Simulation summary

Task: estimate the r²SCAN result for Mn2Au (space group I4/mmm).
Answer: mass density 10.88 g/cm^3, E$_{hull}$ (compound itself excluded from the hull) -74 meV atom⁻¹, cohesive energy 3.64 eV/atom and N(E$_{F}$) 0.24 per eV per atom

Q: What does r²SCAN give for Yb3Ga8 (space group Immm)?
A: The mass density is 8.05 g/cm^3.

Q: What does r²SCAN give for TiCeGe (space group P4/nmm)?
A: The mass density is 6.35 g/cm^3.

Task: estimate the r²SCAN result for TcAlGe (space group P4/mmm).
Answer: mass density 7.72 g/cm^3, E$_{hull}$ (compound itself excluded from the hull) 45 meV atom⁻¹, cohesive energy 4.99 eV/atom and N(E$_{F}$) 0.07 per eV per atom

Task: estimate the r2SCAN+rVV10 result for amorphous Hf$_{0.71}$Al$_{0.29}$O$_{1.855}$ (remark: a learned potential made the glass).
Answer: ρ 8.08 g/cm^3

Q: What does r²SCAN give for RhFeTi$_{6}$ (space group I4/mmm)?
A: The mass density is 5.94 g/cm^3.

Q: What does HSE06 give for Ga$_{2}$RbKTe$_{4}$ (space group I422)?
A: The mass density is 4.718 g/cm^3, the mean nearest-neighbor separation is 2.874 Å, the lattice parameter a is 8.792 Å, the lattice parameter c is 7.052 Å, the average distance d$_{avg}$ from Rb to the 10 nearest atoms is 3.702 Å and the average distance d$_{avg}$ from K to the 10 nearest atoms is 3.702 Å.

Q: What does r²SCAN give for Zn$_{3}$Cd$_{3}$S$_{2}$Te$_{3}$Se (space group Pm)?
A: The mass density is 5.355 g/cm^3, the mean nearest-neighbor separation is 2.508 Å, the lattice parameter a is 7.375 Å, the b-axis length is 4.266 Å, the lattice parameter c is 10.44 Å and the conventional unit-cell parameter β is 90.16 °.

Q: What does r2SCAN+rVV10 give for amorphous Te$_{0.5}$As$_{0.4}$Ge$_{0.1}$ (remark: a learned potential made the glass)?
A: The ρ is 5.27 g/cm^3.

Q: What does r²SCAN give for MnCrV$_{2}$Si (space group P2$_{1}$2$_{1}$2$_{1}$)?
A: The mass density is 5.95 g/cm^3, the E$_{hull}$ (compound itself excluded from the hull) is 184 meV atom⁻¹, the cohesive energy is 4.35 eV/atom and the N(E$_{F}$) is 0.56 per eV per atom.

Q: What does r²SCAN give for ZnFe$_{2}$TiC$_{2}$ (space group P6$_{3}$/mmc)?
A: The mass density is 6.59 g/cm^3, the E$_{hull}$ (compound itself excluded from the hull) is 168 meV atom⁻¹, the cohesive energy is 5.29 eV/atom and the N(E$_{F}$) is 0.46 per eV per atom.

Task: estimate the r2SCAN+rVV10 result for lithium vanadium disulfide (space group P6$_{3}$mc).
Answer: mass density 3.25 g/cm^3, E$_{hull}$ (compound itself excluded from the hull) 9 meV atom⁻¹ and cohesive energy 4.55 eV/atom

Q: What does r²SCAN give for amorphous B$_{15}$Co$_{73}$Ga$_{12}$ (remark: a learned potential made the glass)?
A: The ρ is 8.411 g/cm^3, the average CN is 12.05, the mean nearest-neighbour bond distance is 2.444 Å and the energy of formation from the elements is 0.029 eV/atom.

Task: estimate the r²SCAN result for Sr2IrTaO6 (space group I4/m).
Answer: mass density 8.47 g/cm^3, E$_{hull}$ (compound itself excluded from the hull) 12 meV atom⁻¹ and cohesive energy 6.23 eV/atom

Q: What does r²SCAN give for Be$_{3}$Cr (space group Pm$\bar{3}$m)?
A: The mass density is 3.78 g/cm^3, the E$_{hull}$ (compound itself excluded from the hull) is 134 meV atom⁻¹, the cohesive energy is 3.80 eV/atom and the N(E$_{F}$) is 0.23 per eV per atom.

Q: What does r2SCAN+rVV10 give for amorphous As$_{14}$Te$_{86}$ (remark: a learned potential made the glass)?
A: The ρ is 5.62 g/cm^3.

Task: estimate the r2SCAN+rVV10 result for amorphous Hf$_{0.57}$La$_{0.43}$O$_{1.785}$ (remark: a learned potential made the glass).
Answer: ρ 7.98 g/cm^3

Task: estimate the optB86b-vdW result for indium oxide fluoride (space group Pmmn).
Answer: mass density 6.28 g/cm^3
As measured, InOF (Fddd) has a density of 6.6 g/cm³.

Task: estimate the r2SCAN+U result for MoAlO$_{3}$ (space group P2$_{1}$/m).
Answer: mass density 4.76 g/cm^3 and E$_{hull}$ (compound itself excluded from the hull) 89 meV atom⁻¹

Q: What does r²SCAN give for InAc$_{2}$Te (space group Cmcm)?
A: The mass density is 7.73 g/cm^3 and the cohesive energy is 4.13 eV/atom.

Q: What does r²SCAN give for Zn$_{2}$CdCaS$_{4}$ (space group Amm2)?
A: The mass density is 3.631 g/cm^3, the mean nearest-neighbor separation is 2.416 Å, the lattice parameter a is 4.003 Å, the b-axis length is 7.975 Å, the lattice parameter c is 11.79 Å and the mean bond length between the Ca site and its 4 nearest neighbours is 2.644 Å.

Task: estimate the r²SCAN result for NaZn(SO4)F (space group C2/c).
Answer: mass density 3.65 g/cm^3, E$_{hull}$ (compound itself excluded from the hull) -10 meV atom⁻¹ and cohesive energy 4.17 eV/atom

Q: What does r²SCAN give for fcc cobalt metal (spin polarisation off)?
A: The mass density is 9.85 g/cm^3, the cohesive energy is 4.23 eV/atom and the N(E$_{F}$) is 1.856 per eV per atom.
Experimentally, Co (fcc, Fm-3m) has a density of 8.8 g/cm³ (298 K) and a cohesive energy of 440 kJ/mol (heat of atomization at 298 K).

Q: What does r2SCAN+rVV10 give for Nb$_{2}$SeS$_{2}$ (space group P2$_{1}$/c)?
A: The mass density is 5.79 g/cm^3, the cohesive energy is 5.73 eV/atom and the N(E$_{F}$) is 0.122 per eV per atom.

Q: What does r²SCAN give for VTiLaN$_{4}$ (space group Pna2$_{1}$)?
A: The mass density is 4.81 g/cm^3 and the cohesive energy is 6.15 eV/atom.

Q: What does r²SCAN give for VZn$_{4}$Mg$_{11}$S$_{16}$ (space group I4/mmm)?
A: The mass density is 3.30 g/cm^3, the E$_{hull}$ (compound itself excluded from the hull) is 92 meV atom⁻¹, the cohesive energy is 3.78 eV/atom and the N(E$_{F}$) is 0.08 per eV per atom.

Task: estimate the r2SCAN+rVV10 result for AuLaSb$_{2}$ (space group P4/nmm).
Answer: mass density 9.23 g/cm^3

Task: estimate the r2SCAN+rVV10 result for InCr$_{2}$As$_{3}$ (space group Pmn2$_{1}$).
Answer: mass density 6.08 g/cm^3, E$_{hull}$ (compound itself excluded from the hull) 80 meV atom⁻¹, cohesive energy 3.53 eV/atom and N(E$_{F}$) 0.17 per eV per atom

Q: What does r2SCAN+rVV10 give for amorphous Hf$_{0.75}$Sr$_{0.25}$O$_{x}$N$_{y}$ (N/(N+O) = 0.18) (remark: a learned potential made the glass)?
A: The ρ is 8.180 g/cm^3, the Young's modulus of elasticity is 113.809 GPa, the average cation coordination number is 6.094, the mean nearest-neighbour bond distance is 2.244 Å and the energy of formation from the elements is -3.253 eV/atom.

Q: What does r²SCAN give for PtY$_{2}$Sb$_{2}$ (space group R3m)?
A: The mass density is 7.67 g/cm^3, the E$_{hull}$ (compound itself excluded from the hull) is 48 meV atom⁻¹, the cohesive energy is 5.13 eV/atom and the N(E$_{F}$) is 0.10 per eV per atom.

Q: What does r²SCAN give for aluminium (space group Im$\bar{3}$m) (remark: elastically unstable)?
A: The mass density is 2.76 g/cm^3.
In the lab, Al (Fm-3m) shows a density of 2.71 g/cm³ (rolled).

Q: What does r²SCAN give for RhNbSi (space group Pnma)?
A: The mass density is 8.47 g/cm^3, the E$_{hull}$ (compound itself excluded from the hull) is -151 meV atom⁻¹, the cohesive energy is 6.43 eV/atom and the N(E$_{F}$) is 0.19 per eV per atom.